SevenNet-l3i5 (machine-learned potential) predicts that SrPdF₆ (strontium palladium fluoride) (Fm3̄m, no. 225) has a mean atomic volume of 20.3 A^3/atom.